Calculated properties

Formula; Space group; Case; Theory; Result
diamond-cubic Ge; Fd-3m; interstitial F next to interstitial H; HSE06 hybrid DFT; "binding energy E_b (Fermi level at the valence band maximum, isolated defects minus complex) 0.63 eV; binding energy E_b (Fermi level in the middle of the gap, isolated defects minus complex) 0.87 eV; binding energy E_b (Fermi level at the conduction band minimum, isolated defects minus complex) 0.27 eV; binding energy E_b (neutral pair from neutral constituents, isolated defects minus complex) 1.54 eV"
WCo2Ni; P4/mmm; +1.2% uniaxial strain along [001]; r2SCAN meta-GGA; "cell parameter a 3.610 angstrom; c-axis length 3.511 angstrom; ρ 13.08 g cm⁻³; mean distance to the closest neighbouring atom 2.518 angstrom; minimum first-shell coordination distance d_min of Ni 2.518 angstrom; distance from nickel to the furthest atom in its first coordination sphere 2.553 angstrom"